r2SCAN gives MgAgAl2 (space group Cmcm) (remark: metallic, and in good metals electrons carry most of the heat) a ratio of bulk modulus to shear modulus of 2.24, a longitudinal acoustic velocity of 5.49 km s⁻¹, a transverse wave speed cT of 2.90 km s⁻¹, a vm of 3.24 km s⁻¹, a Debye temperature (ΘD) of 367 K and an amorphous limit of the lattice thermal conductivity of 0.91 W/m-K. r²SCAN with HSE06 band edges predicts that Nb on Dy's site in DyNbO4 (space group I41/a) (remark: further charges may be stable) has a zero-phonon energy for hole capture at a centre of charge +1 of 3.45 eV, a lattice relaxation energy for hole capture by the +1 charge state of 0.82 eV, a mean energy of the phonons coupled to hole capture by a centre of charge +1 of 78 meV, a lower bound to the Huang-Rhys S factor for hole capture at a centre in charge state +1 of 10.6, a classical hole capture barrier from the configuration coordinate diagram (initial charge +1) of 2.10 eV and an emission maximum assuming radiative hole capture by a center of charge +1 of 2.63 eV. r2SCAN gives Fe9Sn (space group No. 2) a max. atomic moment of 2.84 Bohr magnetons, a magnetization of 2.18 T, an absolute value of the spin polarization at EF of 37 % and an energy of the lowest non-ferromagnetic order relative to the ferromagnetic state of 21 meV per magnetic atom. r2SCAN predicts that C49-TiSi2 on Si(110), with segregated Pd has an interfacial energy γ of 0.89 J m-2. r2SCAN predicts that La2Pd3Ga (space group No. 69) has a Fermi-level DOS projected onto La 5d orbitals (per eV per La atom) of 0.78, a Fermi-level DOS projected onto La 4f orbitals (per eV per La atom) of 0.090, a Fermi-level DOS projected onto Pd 4d orbitals (per eV per Pd atom) of 0.20, a Fermi-level DOS projected onto Ga 4s orbitals (per eV per Ga atom) of 0.044 and a Fermi-level DOS projected onto Ga 4p orbitals (per eV per Ga atom) of 0.77. r2SCAN predicts that AmCmZr2O7 (space group No. 74) has a heat of formation of -3.60 eV/atom. r²SCAN+rVV10 predicts that Bi4CdSe7 (space group No. 164) has an electron effective mass of 0.18 m0. r²SCAN+rVV10 gives Ba6N3IBr2 (space group No. 164) an electron effective mass mn* (density of states) of 1.4 m0, an effective density of states at the conduction band edge at 300 K of 4e+19 cm^-3, an energy offset of the second conduction band from the first of 0.04 eV, a mh* of 2.1 m0, a mdh* of 4.8 m0 and an effective density of states at the valence band edge at 300 K of 2.6e+20 cm^-3. r2SCAN predicts that MgTi2CoIr2Ga2 (space group P-4m2) has a dNN(Ti–Co) of 2.60 Å, a dNN(Ti–Ir) of 2.60 Å, a dNN(Co–Ga) of 2.62 Å, a dNN(Ir–Ga) of 2.62 Å and a dNN(Mg–Ga) of 2.68 Å. r²SCAN+rVV10 predicts that BaCaMgAsP (space group No. 36) (at 300 K) has a κL,a of 3.6 W/m-K, a lattice thermal conductivity κl in the b direction of 2.0 W/m-K and a κL along c of 2.6 W/m-K. Boltzmann equation in r²SCAN gives Li2LuYFe2H12 (space group No. 115) (temperature: 300) an isotropic average of the lattice thermal conductivity at 300 K at the r2SCAN level of 4.18 W/m-K, a κ_lat along the lowest-conductivity axis (T = 300 K, BTE, r²SCAN) of 3.74 W/m-K, a r2SCAN Boltzmann-transport lattice thermal conductivity anisotropy (highest/lowest direction) at 300 K of 1.18, an average frequency-normalised phonon broadening at 300 K at the r2SCAN level of 3.6 % and a proportion of κL due to wave-like phonon tunnelling at 300 K (Boltzmann equation, r2SCAN) of 5.00 %. PBEsol+DMFT predicts that Fe3As2 (space group No. 164) has a largest paramagnetic-state d-shell local moment at long times of 0.840 Bohr magnetons, a maximum equal-time d-shell moment of 1.860 Bohr magnetons and a ratio of the quasiparticle effective mass to the band mass of 1.812. r2SCAN predicts that LaYCu10 (space group No. 47) has a Fermi-level DOS projected onto La 5d orbitals (per eV per La atom) of 1.20, a Fermi-level DOS projected onto La 4f orbitals (per eV per La atom) of 0.090, a Fermi-level DOS projected onto Y 4d orbitals (per eV per Y atom) of 1.03 and a Fermi-level DOS projected onto Cu 3d orbitals (per eV per Cu atom) of 0.14. PBEsol gives TaPt2Al5 (space group No. 139) a heat of formation of -0.59 eV/atom. PBEsol gives Y3Rh2Au (space group No. 123) a K0 of 111 GPa. r²SCAN+rVV10 with HSE06 band edges gives H_i in W2SeS3 (space group No. 6) (in the growth that favours it most) a formation energy at the VBM for charge state +1 of 1.30 eV, a formation energy at the VBM for charge state 0 of 2.35 eV and a formation energy at the VBM for charge state -1 of 3.64 eV.